With r²SCAN, we obtain for Hf2Ta2Al3 [No. 191] an absolute value of the nuclear quadrupole coupling constant of tantalum of 63.3 MHz, a position of the highest-frequency peak in the tantalum NQR spectrum of 13.6 MHz, a zz component of the Al electric-field-gradient tensor in its principal axis system of -0.82 ×10²¹ V/m², an asymmetry parameter of the electric field gradient at Al of 0.97, an absolute value of the nuclear quadrupole coupling constant of aluminum of 2.90 MHz and a position of the highest-frequency peak in the aluminum NQR spectrum of 0.772 MHz.
Calculations on VNiB2 [No. 62] with r²SCAN yield an absolute value of the nuclear quadrupole coupling constant of nickel of 9.23 MHz and a position of the highest-frequency peak in the nickel NQR spectrum of 4.86 MHz.
With r²SCAN, we obtain for LaAg2GaSn [P4/nmm] an absolute value of the nuclear quadrupole coupling constant of gallium of 20.6 MHz, a position of the highest-frequency peak in the gallium NQR spectrum of 10.3 MHz, a zz component of the Sn electric-field-gradient tensor in its principal axis system of 5.51 ×10²¹ V/m² and an asymmetry parameter of the electric field gradient at Sn of 0.00.
Calculations on CrPd6Al [No. 65] with r²SCAN yield an absolute value of the nuclear quadrupole coupling constant of aluminum of 6.18 MHz and a position of the highest-frequency peak in the aluminum NQR spectrum of 1.85 MHz.
With r²SCAN, we obtain for Ca2Mn2C2N [No. 12] an absolute value of the nuclear quadrupole coupling constant of manganese of 26.8 MHz, a position of the highest-frequency peak in the manganese NQR spectrum of 7.99 MHz, a zz component of the C electric-field-gradient tensor in its principal axis system of -1.14 ×10²¹ V/m², an asymmetry parameter of the electric field gradient at C of 0.85, a zz component of the N electric-field-gradient tensor in its principal axis system of -0.99 ×10²¹ V/m² and an asymmetry parameter of the electric field gradient at N of 0.70.
With r²SCAN, we obtain for LaPdAg [No. 62] an absolute value of the nuclear quadrupole coupling constant of palladium of 183 MHz, a position of the highest-frequency peak in the palladium NQR spectrum of 49.8 MHz, a zz component of the Ag electric-field-gradient tensor in its principal axis system of -1.72 ×10²¹ V/m² and an asymmetry parameter of the electric field gradient at Ag of 0.40.
With r²SCAN, we obtain for LaZnAsN [No. 186] an absolute value of the nuclear quadrupole coupling constant of zinc of 20.1 MHz, a position of the highest-frequency peak in the zinc NQR spectrum of 6.02 MHz, a zz component of the As electric-field-gradient tensor in its principal axis system of -15.1 ×10²¹ V/m², an asymmetry parameter of the electric field gradient at As of 0.00, an absolute value of the nuclear quadrupole coupling constant of arsenic of 113 MHz and a position of the highest-frequency peak in the arsenic NQR spectrum of 56.6 MHz.
Calculations on ZnNiVO4 [No. 74] with r²SCAN+U yield an absolute value of the nuclear quadrupole coupling constant of nickel of 3.21 MHz, a position of the highest-frequency peak in the nickel NQR spectrum of 1.75 MHz, a zz component of the V electric-field-gradient tensor in its principal axis system of 4.38 ×10²¹ V/m², an asymmetry parameter of the electric field gradient at V of 0.81, an absolute value of the nuclear quadrupole coupling constant of vanadium of 5.50 MHz and a position of the highest-frequency peak in the vanadium NQR spectrum of 1.10 MHz.